First-principles data

ThPtSn in #216, at T = 300 K / DFT-r2SCAN / phonon frequency below which 50% of the heat is carried for a grain size of 100 nm: 71 cm^-1 / phonon frequency below which 90% of the heat is carried for a grain size of 100 nm: 133 cm^-1
ZnGeAsP in Cc, at 600 K / DFT-r2SCAN / phonon frequency below which 50% of the heat is carried for a grain size of 100 nm: 66 cm^-1 / phonon frequency below which 90% of the heat is carried for a grain size of 100 nm: 145 cm^-1